Calculated properties

## In2GaSb3 [P3m1]
LDA results
E_f: -0.09 eV/atom

## monoclinic Cu₂In₂TeS₃ [C2, no. 5], S_Te center, at the defect's most favorable μ limit
r²SCAN with HSE06 band edges results
E_form at the VBM (q = 0): -0.08 eV